Simulation summary

1. CdIn2SiO6 (R-3): AM05 unit cell volume (hexagonal axes, 30 atoms) 345.5 Å³, volume per atom 11.52 Å³
2. YScSb2 (R-3m): PET-OMAD-S (machine-learned potential) cell volume (hexagonal axes, Z = 3) 317.5 Å³
3. SnGe3Se4 (Pm): LDA unit cell volume 182.1 Å³, number of formula units Z 1
4. TiTaC2 (R-3m): r²SCAN unit cell volume (hexagonal axes) 127.8 Å³, number of formula units Z 3